Simulation summary

Task: estimate the r2SCAN meta-GGA result for tetragonal Ga2CrMo5 (P-4m2, No. 115).
Answer: CIE L* 82, CIELAB red-green coordinate a* 0.00, colour coordinate b* 3 and chroma (C*_ab) 3

Task: estimate the r2SCAN meta-GGA result for Sc3WB7 (Cmcm).
Answer: CIE L* 72, CIELAB red-green coordinate a* 1, colour coordinate b* 0.00 and chroma (C*_ab) 1

Q: What does r2SCAN meta-GGA give for CaNiTa2N4 (Cmcm)?
A: The CIE L* is 70, the CIELAB red-green coordinate a* is -2, the colour coordinate b* is 1 and the chroma (C*_ab) is 2.

Q: What does r2SCAN meta-GGA give for tetragonal PtRhCaSi2 (I-4m2, No. 119)?
A: The CIE L* is 76, the CIELAB red-green coordinate a* is 4, the colour coordinate b* is 12 and the chroma (C*_ab) is 12.

Q: What does r2SCAN meta-GGA give for cubic Zn2PtNi (Fm-3m, No. 225)?
A: The CIE L* is 78, the CIELAB red-green coordinate a* is -5, the colour coordinate b* is -3 and the chroma (C*_ab) is 6.

Task: estimate the r2SCAN meta-GGA result for orthorhombic Al3ZnNb12 (Pmmm, No. 47).
Answer: CIE L* 81, CIELAB red-green coordinate a* 1, colour coordinate b* 4 and chroma (C*_ab) 4

Task: estimate the r2SCAN meta-GGA result for orthorhombic SnAu8Cu2 (Cmmm, No. 65).
Answer: CIE L* 83, CIELAB red-green coordinate a* 1, colour coordinate b* 6 and chroma (C*_ab) 7

Q: What does r2SCAN meta-GGA give for orthorhombic AuBa2Ge (Cmcm, No. 63)?
A: The CIE L* is 65, the CIELAB red-green coordinate a* is 4, the colour coordinate b* is 2 and the chroma (C*_ab) is 4.

Q: What does r2SCAN meta-GGA give for tetragonal PtRh4Nb5 (P4/mmm, No. 123)?
A: The CIE L* is 84, the CIELAB red-green coordinate a* is -2, the colour coordinate b* is 3 and the chroma (C*_ab) is 3.

Q: What does r2SCAN meta-GGA give for cubic InCoLa3 (Pm-3m, No. 221)?
A: The CIE L* is 77, the CIELAB red-green coordinate a* is -2, the colour coordinate b* is 2 and the chroma (C*_ab) is 3.

Q: What does r2SCAN meta-GGA give for hexagonal Zr2BBi (P6_3/mmc, No. 194)?
A: The CIE L* is 79, the CIELAB red-green coordinate a* is -1, the colour coordinate b* is 8 and the chroma (C*_ab) is 8.

Q: What does r2SCAN meta-GGA give for tetragonal ZnRh4Mg5 (P4/mmm, No. 123)?
A: The CIE L* is 85, the CIELAB red-green coordinate a* is -1, the colour coordinate b* is 10 and the chroma (C*_ab) is 10.